## Y2Ru3IrGe4 (#115)
DFT-r2SCAN results
ΔE_hull: 0.0 meV/atom
atomisation energy per atom: 5.73 eV per atom
electronic density of states at the Fermi level N(E_F): 0.41 per eV per atom
Sommerfeld parameter γ from the bare DOS at E_F: 9.6 mJ/(mol K²)
mass density: 9.09 g/cm³
E_form (SOC): -0.751 eV per atom

## Y2RuAu (#225)
DFT-r2SCAN results
ΔE_hull: 74 meV/atom
atomisation energy per atom: 5.09 eV per atom
electronic density of states at the Fermi level N(E_F): 0.53 per eV per atom
Sommerfeld parameter γ from the bare DOS at E_F: 5.00 mJ/(mol K²)
mass density: 9.32 g/cm³
E_form (SOC): -0.608 eV per atom